* Ag2GeInSr(103) surface (No. 44), outermost layer In, subsurface Ge and, on the other side, outermost layer 2 Ag, subsurface Sr: r2SCAN average surface formation energy 0.71 J/m2, mean tensile surface stress averaged over in-plane directions 0.1 N/m
* Cu2HgGeTeS3 (Cm), (110) surface, ending in half a plane of Hg over Te and, on the other side, ending in half a plane of Hg over S: r2SCAN average surface formation energy 0.34 J/m2, mean tensile surface stress averaged over in-plane directions 0.5 N/m